Simulation summary

At the DFT (r2SCAN) level, Rh4Cu3YO12 (space group Im-3, No. 204) shows a shear modulus μ of 83.8 GPa, a tensile modulus of 225 GPa, a ν of 0.34, a theoretical density of 7.23 g/cm^3, an incompressibility K of 239 GPa and a universal elastic anisotropy (A_U) of 0.47.
At the r2SCAN+U level, Ca3Cu3As4O16 (space group P2_1/c, No. 14) shows a mean-field ordering temperature of 39 K, an asymptotic Curie temperature of -35 K and a magnon energy bandwidth of 15 meV.
According to r2SCAN + SOC, electrons in Ba2La3Si3O12F (space group P63/m) (remark: The electrons are so heavy that they may hop rather than move in bands, which the calculation assumes) has a S (900 K, doping 1e+18 cm⁻³) of -937 μV K⁻¹, a S (900 K, doping 1e+19 cm⁻³) of -738 μV K⁻¹, a S (900 K, doping 1e+20 cm⁻³) of -540 μV K⁻¹ and a S (900 K, doping 1e+21 cm⁻³) of -341 μV K⁻¹.
According to DFT (PBEsol), L12-ordered CoNi3 has a minimum optical phonon frequency ω_min at the Γ point (imaginary modes negative) of 212.4 cm-1.